Simulation summary

## CoPdBeAl intermetallic (space group P4mm, No. 99)
r2SCAN results
formation energy: -0.54 eV per atom

## NaYSi2O8H4 (space group P21, No. 4)
r²SCAN+rVV10 results
formation energy: -2.40 eV per atom